DFT results

Boltzmann equation in the hybrid HSE06, with S's mass set to 79 run on 8H-ZnS, temperature: 300, grain: 20, mass of: S, mass: 79.0 finished: coherence fraction κ_C/κ_L at 300 K (HSE06 phonon BTE, one element's mass changed) = 2.19 %, proportion of heat-carrying phonon scattering due to 4-phonon interactions at 300 K (Peierls-Boltzmann equation, HSE06 hybrid functional, one element assigned a different mass) = 13.7 %, MFP above which phonons carry half of the heat at 300 K (HSE06 Boltzmann transport, mass of one element altered) = 93.3 nm, κ_lat(300 K) along the a axis from the BTE with HSE06 force constants and mass substitution on one element = 20.93 W/mK, lattice thermal conductivity along the b axis at 300 K from the Boltzmann transport equation in HSE06 with the atomic mass of one element changed = 20.93 W/mK, lattice thermal conductivity along the c axis at 300 K (BTE, HSE06) with the atomic mass of one element altered = 15.88 W/mK